Simulation summary

r²SCAN predicts that La2Rh2Sn (No. 15) has a conventional cell volume (20 atoms) of 470.0 Å³ and a volume per atom of 23.50 Å³.
r²SCAN gives LiAsO3 (No. 161) a unit cell volume (hexagonal axes, Z = 6) of 256.5 Å³ and a volume per atom of 8.550 Å³.